Simulation summary

With DFT (r2SCAN), we obtain for ZrTaFe2 (No. 123) an imaginary part of the interband dielectric function at 0.5 eV of 70, an imaginary part of the interband dielectric function at 0.75 eV of 39, an imaginary part of the interband dielectric function at 1 eV of 31, an imaginary part of the interband dielectric function at 1.25 eV of 29, an imaginary part of the interband dielectric function at 1.5 eV of 26 and an imaginary part of the interband dielectric function at 2 eV of 26.
Calculations on ScZr3Rh12 (No. 123) with DFT (r2SCAN) yield an imaginary part of the interband dielectric function at 3 eV of 20 and an imaginary part of the interband dielectric function at 5 eV of 10.
With DFT (r2SCAN), we obtain for Eu3Ni4Ga4 (I-43m) an imaginary part of the interband dielectric function at 0.5 eV of 109, an imaginary part of the interband dielectric function at 0.75 eV of 65, an imaginary part of the interband dielectric function at 1 eV of 33, an imaginary part of the interband dielectric function at 1.25 eV of 15, an imaginary part of the interband dielectric function at 1.5 eV of 15 and an imaginary part of the interband dielectric function at 2 eV of 15.
Calculations on La4Ag3Au (No. 123) with DFT (r2SCAN) yield an imaginary part of the interband dielectric function at 3 eV of 6.1 and an imaginary part of the interband dielectric function at 5 eV of 7.1.
Calculations on Y6IrCu2 (No. 71) with DFT (r2SCAN) yield an imaginary part of the interband dielectric function at 0.5 eV of 58, an imaginary part of the interband dielectric function at 0.75 eV of 40, an imaginary part of the interband dielectric function at 1 eV of 29, an imaginary part of the interband dielectric function at 1.25 eV of 26, an imaginary part of the interband dielectric function at 1.5 eV of 25 and an imaginary part of the interband dielectric function at 2 eV of 22.
With DFT (r2SCAN), we obtain for Sc4IrZn2Ga (No. 166) an imaginary part of the interband dielectric function at 3 eV of 14 and an imaginary part of the interband dielectric function at 5 eV of 10.
With DFT (r2SCAN), we obtain for LaPdAuIn (No. 160) an imaginary part of the interband dielectric function at 3 eV of 11 and an imaginary part of the interband dielectric function at 5 eV of 6.9.
Calculations on La2ScS3 (No. 164) with DFT (r2SCAN) yield an imaginary part of the interband dielectric function at 3 eV of 2.3 and an imaginary part of the interband dielectric function at 5 eV of 5.6.
Calculations on TiPtSi (No. 62) with DFT (r2SCAN) yield an imaginary part of the interband dielectric function at 0.5 eV of 38, an imaginary part of the interband dielectric function at 0.75 eV of 28, an imaginary part of the interband dielectric function at 1 eV of 35, an imaginary part of the interband dielectric function at 1.25 eV of 36, an imaginary part of the interband dielectric function at 1.5 eV of 36 and an imaginary part of the interband dielectric function at 2 eV of 22.
Calculations on AuSnTe3 (P-1) with r2SCAN+rVV10 yield an imaginary part of the interband dielectric function at 3 eV of 16 and an imaginary part of the interband dielectric function at 5 eV of 6.3.
Calculations on Sr3Pd3Zn2 (No. 63) with DFT (r2SCAN) yield an imaginary part of the interband dielectric function at 3 eV of 7.9 and an imaginary part of the interband dielectric function at 5 eV of 3.3.
Calculations on V5W6Mo (No. 71) with DFT (r2SCAN) yield an imaginary part of the interband dielectric function at 0.5 eV of 49, an imaginary part of the interband dielectric function at 0.75 eV of 34, an imaginary part of the interband dielectric function at 1 eV of 30, an imaginary part of the interband dielectric function at 1.25 eV of 30, an imaginary part of the interband dielectric function at 1.5 eV of 29 and an imaginary part of the interband dielectric function at 2 eV of 24.
With DFT (r2SCAN), we obtain for La2Rh4IrB4 (No. 69) an imaginary part of the interband dielectric function at 3 eV of 14 and an imaginary part of the interband dielectric function at 5 eV of 10.
Calculations on Y6GeAs2Te3 (No. 12) with r2SCAN+rVV10 yield an imaginary part of the interband dielectric function at 3 eV of 8.1 and an imaginary part of the interband dielectric function at 5 eV of 9.9.
Calculations on La2Ir4ZnGa3 (No. 115) with DFT (r2SCAN) yield an imaginary part of the interband dielectric function at 0.5 eV of 38, an imaginary part of the interband dielectric function at 0.75 eV of 32, an imaginary part of the interband dielectric function at 1 eV of 25, an imaginary part of the interband dielectric function at 1.25 eV of 26, an imaginary part of the interband dielectric function at 1.5 eV of 30 and an imaginary part of the interband dielectric function at 2 eV of 22.
Calculations on Ca2Pd2AgAu5 (P4/mbm) with DFT (r2SCAN) yield an imaginary part of the interband dielectric function at 0.5 eV of 97, an imaginary part of the interband dielectric function at 0.75 eV of 48, an imaginary part of the interband dielectric function at 1 eV of 31, an imaginary part of the interband dielectric function at 1.25 eV of 18, an imaginary part of the interband dielectric function at 1.5 eV of 13 and an imaginary part of the interband dielectric function at 2 eV of 9.7.
Calculations on YGaSn2 (No. 139) with DFT (r2SCAN) yield an imaginary part of the interband dielectric function at 0.5 eV of 71, an imaginary part of the interband dielectric function at 0.75 eV of 54, an imaginary part of the interband dielectric function at 1 eV of 53, an imaginary part of the interband dielectric function at 1.25 eV of 50, an imaginary part of the interband dielectric function at 1.5 eV of 44 and an imaginary part of the interband dielectric function at 2 eV of 37.
Calculations on Hf4GeC3 (No. 194) with DFT (r2SCAN) yield an imaginary part of the interband dielectric function at 0.5 eV of 19, an imaginary part of the interband dielectric function at 0.75 eV of 19, an imaginary part of the interband dielectric function at 1 eV of 22, an imaginary part of the interband dielectric function at 1.25 eV of 23, an imaginary part of the interband dielectric function at 1.5 eV of 22 and an imaginary part of the interband dielectric function at 2 eV of 17.
With DFT (r2SCAN), we obtain for Sr2Au3In6 (No. 189) an imaginary part of the interband dielectric function at 0.5 eV of 63, an imaginary part of the interband dielectric function at 0.75 eV of 72, an imaginary part of the interband dielectric function at 1 eV of 51, an imaginary part of the interband dielectric function at 1.25 eV of 35, an imaginary part of the interband dielectric function at 1.5 eV of 20 and an imaginary part of the interband dielectric function at 2 eV of 19.
Calculations on Pd3CuBe2 (No. 123) with DFT (r2SCAN) yield an imaginary part of the interband dielectric function at 0.5 eV of 25, an imaginary part of the interband dielectric function at 0.75 eV of 26, an imaginary part of the interband dielectric function at 1 eV of 24, an imaginary part of the interband dielectric function at 1.25 eV of 21, an imaginary part of the interband dielectric function at 1.5 eV of 21 and an imaginary part of the interband dielectric function at 2 eV of 16.
With DFT (r2SCAN), we obtain for MgHf2Zr3N6 (No. 12) an imaginary part of the interband dielectric function at 0.5 eV of 4.0, an imaginary part of the interband dielectric function at 0.75 eV of 20, an imaginary part of the interband dielectric function at 1 eV of 39, an imaginary part of the interband dielectric function at 1.25 eV of 30, an imaginary part of the interband dielectric function at 1.5 eV of 12 and an imaginary part of the interband dielectric function at 2 eV of 3.4.
Calculations on HfRuAl5 (No. 123) with DFT (r2SCAN) yield an imaginary part of the interband dielectric function at 0.5 eV of 43, an imaginary part of the interband dielectric function at 0.75 eV of 18, an imaginary part of the interband dielectric function at 1 eV of 16, an imaginary part of the interband dielectric function at 1.25 eV of 15, an imaginary part of the interband dielectric function at 1.5 eV of 14 and an imaginary part of the interband dielectric function at 2 eV of 22.
Calculations on YbNi4P2 (No. 136) with DFT (r2SCAN) yield an imaginary part of the interband dielectric function at 0.5 eV of 117, an imaginary part of the interband dielectric function at 0.75 eV of 53, an imaginary part of the interband dielectric function at 1 eV of 30, an imaginary part of the interband dielectric function at 1.25 eV of 24, an imaginary part of the interband dielectric function at 1.5 eV of 21 and an imaginary part of the interband dielectric function at 2 eV of 14.
With DFT (r2SCAN), we obtain for Ba4Pt (No. 221) an imaginary part of the interband dielectric function at 0.5 eV of 38, an imaginary part of the interband dielectric function at 0.75 eV of 23, an imaginary part of the interband dielectric function at 1 eV of 18, an imaginary part of the interband dielectric function at 1.25 eV of 20, an imaginary part of the interband dielectric function at 1.5 eV of 12 and an imaginary part of the interband dielectric function at 2 eV of 11.